Computed values

According to r2SCAN, LaPdZn [Pnma] has a C11 of 90.5 GPa, a C12 of 63.8 GPa, a C13 of 54.9 GPa, a C22 of 107 GPa, a C23 of 88.8 GPa and a C33 of 105 GPa.

According to r2SCAN, CaMg5In2 [Immm] has a C44 of 28.5 GPa, a C55 of 34.8 GPa and a C66 of 31.0 GPa.

At the r²SCAN+rVV10 level, ordered SnTe0.2Se0.8 [C2/m] shows a C44 of 27.3 GPa, a C55 of 39.5 GPa, a C66 of 57.2 GPa, a C15 of -8.8 GPa, a C25 of -17.9 GPa and a C35 of 25.8 GPa.

According to r2SCAN, Mn2Zn5Ga [Pbam] has a C44 of 74.6 GPa, a C55 of 55.5 GPa and a C66 of 52.9 GPa.

At the r²SCAN+U+rVV10 level, MnH2P3O10·2H2O [P2/c] shows a C44 of 11.8 GPa, a C55 of 16.3 GPa, a C66 of 3.6 GPa, a C15 of 1.8 GPa, a C25 of 1.8 GPa and a C35 of -5.7 GPa.

At the r2SCAN level, Zr2Co2Cu [Immm] shows a C11 of 194 GPa, a C12 of 118 GPa, a C13 of 118 GPa, a C22 of 217 GPa, a C23 of 99.6 GPa and a C33 of 222 GPa.

At the r2SCAN level, RhPt2Cu [Cmmm] shows a C11 of 418 GPa, a C12 of 200 GPa, a C13 of 131 GPa, a C22 of 342 GPa, a C23 of 185 GPa and a C33 of 455 GPa.

At the r²SCAN+rVV10 level, Sr2GaSbP [P21/m] shows a C46 of 2.5 GPa.

At the r²SCAN+rVV10 level, SnP2Se3S3 [R3] shows a C11 of 80.2 GPa, a C12 of 18.5 GPa, a C13 of 2.4 GPa, a C33 of 30.6 GPa, a C44 of 6.8 GPa and a C14 of -0.4 GPa.

At the r2SCAN level, YMnSe3 [Pnma] shows a C44 of 33.7 GPa, a C55 of 32.5 GPa and a C66 of 31.5 GPa.

At the r2SCAN level, Y2MnPt3Ge4 [P-4m2] shows a C11 of 172 GPa, a C12 of 87.6 GPa, a C13 of 120 GPa, a C33 of 187 GPa, a C44 of 51.0 GPa and a C66 of 55.4 GPa.

According to r2SCAN, orthorhombic perovskite sodium metaantimonate has a C11 of 298 GPa, a C12 of 69.6 GPa, a C13 of 108 GPa, a C22 of 329 GPa, a C23 of 53.1 GPa and a C33 of 265 GPa.